{"formula": "LaPdAuGe2", "sg": "#119", "xc": "r²SCAN", "elastic constant C11 [GPa]": 167, "elastic constant C12 [GPa]": 57.8, "elastic constant C13 [GPa]": 89.9, "elastic constant C33 [GPa]": 165, "elastic constant C44 [GPa]": 51.5, "elastic constant C66 [GPa]": 30.4}
{"formula": "La3Ni2Ga3", "sg": "#12", "xc": "r²SCAN", "elastic constant C46 [GPa]": -3.5}
{"formula": "Mg3Ni4P4", "sg": "#71", "xc": "r²SCAN", "elastic constant C11 [GPa]": 243, "elastic constant C12 [GPa]": 75.2, "elastic constant C13 [GPa]": 80.0, "elastic constant C22 [GPa]": 279, "elastic constant C23 [GPa]": 79.3, "elastic constant C33 [GPa]": 258}
{"formula": "CaRhPt", "sg": "#74", "xc": "r²SCAN", "elastic constant C11 [GPa]": 234, "elastic constant C12 [GPa]": 83.3, "elastic constant C13 [GPa]": 115, "elastic constant C22 [GPa]": 256, "elastic constant C23 [GPa]": 104, "elastic constant C33 [GPa]": 212}
{"formula": "Sc2HfCu4Si4", "sg": "#71", "xc": "r²SCAN", "elastic constant C11 [GPa]": 259, "elastic constant C12 [GPa]": 91.3, "elastic constant C13 [GPa]": 67.2, "elastic constant C22 [GPa]": 249, "elastic constant C23 [GPa]": 81.2, "elastic constant C33 [GPa]": 278}
{"formula": "La3Zn9Ga2", "sg": "Immm", "xc": "r²SCAN", "elastic constant C11 [GPa]": 130, "elastic constant C12 [GPa]": 58.2, "elastic constant C13 [GPa]": 28.1, "elastic constant C22 [GPa]": 81.0, "elastic constant C23 [GPa]": 64.4, "elastic constant C33 [GPa]": 115}
{"formula": "LaRuIrGe2", "sg": "#119", "xc": "r²SCAN", "elastic constant C11 [GPa]": 254, "elastic constant C12 [GPa]": 103, "elastic constant C13 [GPa]": 83.0, "elastic constant C33 [GPa]": 185, "elastic constant C44 [GPa]": 80.1, "elastic constant C66 [GPa]": 104}
{"formula": "NaSbP2S6", "sg": "#14", "xc": "r²SCAN", "elastic constant C46 [GPa]": -2.7}
{"formula": "NbNiRuCu", "sg": "#47", "xc": "r²SCAN", "elastic constant C44 [GPa]": 132, "elastic constant C55 [GPa]": 132, "elastic constant C66 [GPa]": 136}
{"formula": "BaCu2GaAl2", "sg": "Cmcm", "xc": "r²SCAN", "elastic constant C44 [GPa]": 63.9, "elastic constant C55 [GPa]": 58.3, "elastic constant C66 [GPa]": 45.3}
{"formula": "Ti4VFe", "sg": "#12", "xc": "r²SCAN", "elastic constant C46 [GPa]": -16.5}
{"formula": "Sc6AgC3", "sg": "#11", "xc": "r²SCAN", "elastic constant C44 [GPa]": 32.6, "elastic constant C55 [GPa]": 46.2, "elastic constant C66 [GPa]": 36.1, "elastic constant C15 [GPa]": -3.9, "elastic constant C25 [GPa]": 11.5, "elastic constant C35 [GPa]": -15.2}
{"formula": "CoTi(SO4)3", "sg": "Cc", "xc": "r2SCAN+U", "elastic constant C46 [GPa]": -14.4}
{"formula": "FeTaTe3", "sg": "#11", "xc": "r2SCAN+rVV10", "elastic constant C44 [GPa]": 28.5, "elastic constant C55 [GPa]": 20.5, "elastic constant C66 [GPa]": 15.7, "elastic constant C15 [GPa]": -4.7, "elastic constant C25 [GPa]": -1.9, "elastic constant C35 [GPa]": -21.6}
{"formula": "Y3Pd3InAl2", "sg": "#38", "xc": "r²SCAN", "elastic constant C11 [GPa]": 112, "elastic constant C12 [GPa]": 94.8, "elastic constant C13 [GPa]": 94.9, "elastic constant C22 [GPa]": 133, "elastic constant C23 [GPa]": 65.0, "elastic constant C33 [GPa]": 139}
{"formula": "HoIrSi", "sg": "Pnma", "xc": "r²SCAN", "elastic constant C44 [GPa]": 112, "elastic constant C55 [GPa]": 90.8, "elastic constant C66 [GPa]": 95.0}